Calculated properties

Task: estimate the PET-MAD-S 1.6+D3(BJ) (machine-learned potential) result for β-Bi$_2$O$_3$.
Answer: volume of the conventional unit cell 338.2 Å³ and number of formula units Z 4

Q: What does r2SCAN+rVV10 give for YIn(PO4)2 [I-4m2]?
A: The volume of the conventional unit cell (Z = 2) is 273.8 Å³.

Q: What does PET-OMat-S (machine-learned potential) give for tetragonal Pt$_2$LuGe$_2$ [I4/mmm]?
A: The volume of the conventional unit cell is 186.5 Å³ and the number of atoms in the cell is 10.

Q: What does SG4 give for orthorhombic Ir$_{10}$MoV [Imm2]?
A: The volume of the conventional unit cell (24 atoms) is 336.0 Å³.

Task: estimate the MACE-MPA-0+D3(BJ) (machine-learned potential) result for orthorhombic TiHfSnSr$_3$O$_9$ [Amm2].
Answer: volume of the conventional unit cell 395.2 Å³ and number of formula units Z 2

Task: estimate the r2SCAN result for HfTa2Rh3Zn6 [Cmm2].
Answer: volume of the conventional unit cell 361.4 Å³ and number of formula units Z 2

Task: estimate the SevenNet-l3i5 (machine-learned potential) result for tetragonal MnW$_2$Ti [P4/nmm].
Answer: volume of the conventional unit cell (Z = 2) 119.1 Å³ and volume per atom 14.89 Å³

Task: estimate the PET-OMat-S (machine-learned potential) result for rhombohedral In$_3$Pt$_2$Sc [R3m].
Answer: volume of the conventional unit cell (hexagonal axes) 405.0 Å³, number of formula units Z 3 and volume per atom 22.50 Å³